Simulation summary

Task: estimate the hybrid DFT (HSE06) result for Rb2ZrSiO5 (space group Pnma).
Answer: computed minimum direct energy gap 5.31 eV and computed Eg (with SOC) 5.31 eV

Task: estimate the r²SCAN with HSE06 band edges result for Li on Zn's site in AgZnPO4 (space group P21) (site 2a at 0.48 0.69 0.17, in equilibrium with the phases into which the crystal would decompose) (remark: further charges may be stable).
Answer: defect formation energy at the valence band maximum (q = 0) 0.78 eV and defect formation energy at the valence band maximum (q = -1) 2.51 eV